Simulation summary

Compound & Space group & Case & Functional & Result \\
\hline
YIrP & P63/mmc & - & r2SCAN meta-GGA & cell volume per atom 19 Å3/atom \\
KScS2 & R-3m & element: K & r2SCAN+rVV10, harmonic & r2SCAN+vdW frequency of the lowest optical mode at Γ (imaginary modes shown as negative) 123 cm⁻¹; highest optical phonon frequency at the Gamma point calculated with r2SCAN without LO/TO splitting 340 cm⁻¹; lowest r2SCAN phonon frequency at zone-boundary points q = G/2 (negative if imaginary) 66 cm⁻¹; r2SCAN most negative phonon frequency (0 if no imaginary modes) 0 cm⁻¹; maximum phonon energy ħω_max (r²SCAN) 380 cm⁻¹; phonon DOS centroid (r2SCAN) 201 cm⁻¹ \\